{"formula": "CFeY", "sg": "P4₂/mmc, No. 131", "xc": "GGA-PBEsol", "shear elastic modulus [GPa]": 69, "elastic modulus (E) [GPa]": 177}
{"formula": "BiLaO₂Se", "sg": "P2₁/m, No. 11", "xc": "r2SCAN meta-GGA", "lattice vibrational free energy at 50 K [meV per atom]": 38, "lattice vibrational free energy at 100 K [meV per atom]": 34, "lattice vibrational free energy at 200 K [meV per atom]": 15, "lattice vibrational free energy at 298 K [meV per atom]": -13, "lattice vibrational free energy at 600 K [meV per atom]": -142, "lattice vibrational free energy at 1000 K [meV per atom]": -372}
{"formula": "Cl₇Pu₂Tl₂", "sg": "Cmmm, No. 65", "xc": "r²SCAN+U", "total magnetic moment per atom [Bohr magnetons per atom]": 1.00}
{"formula": "Cr₄S₈Sn", "sg": "F4̄3m, No. 216", "xc": "r²SCAN, quasi-harmonic to first order", "r²SCAN orientation-averaged coefficient of linear thermal expansion at 300 K [ppm/°C]": 8.8, "linear thermal expansivity α averaged from 300 K to 1000 K using the r2SCAN meta-GGA [ppm/°C]": 9.7, "r2SCAN-calculated mean Grüneisen constant at 300 K": 0.847, "r2SCAN thermal pressure coefficient at 300 K [MPa/K]": 1.57}